{"compound": "La4BiAs2Te", "space_group": "P2/m", "method": "DFT (PBEsol)", "cell volume V (Z = 1) [Å³]": 248.7, "volume per atom [Å³]": 31.09}
{"compound": "PdSrSiGe2", "space_group": "Fmm2", "method": "WC", "cell volume V [Å³]": 392.5, "number of formula units Z": 4}
{"compound": "Ag4Zn4Sn3O12", "space_group": "R3m", "method": "HSE06 hybrid DFT", "cell volume V (hexagonal axes, 69 atoms) [Å³]": 983.9}
{"compound": "ScRh6Ir", "space_group": "Fm-3m", "method": "DFT (PBEsol)", "cell volume V [Å³]": 446.4, "number of formula units Z": 4, "volume per atom [Å³]": 13.95}